Calculated properties

At the r²SCAN+SOC level, holes in Sr6TeSe2S3 (C2/m) shows a Seebeck coefficient S at room temperature and doping concentration 1e+18 cm⁻³ of 460 μV/K, a Seebeck coefficient S at room temperature and doping concentration 1e+19 cm⁻³ of 269 μV/K, a Seebeck coefficient S at room temperature and doping concentration 1e+20 cm⁻³ of 113 μV/K and a Seebeck coefficient S at room temperature and doping concentration 1e+21 cm⁻³ of 26 μV/K.
At the DFT (r2SCAN) level, Mg2Pd2Al3 (C2/m, No. 12) shows a Pd quadrupolar coupling constant CQ (absolute value) of 106 MHz and a highest Pd NQR frequency of 28.8 MHz.